Formula  Symmetry  Method  Harmonic mean of the directional hole effective masses [m₀]
CsIrS2  P-3m1  MS1  0.959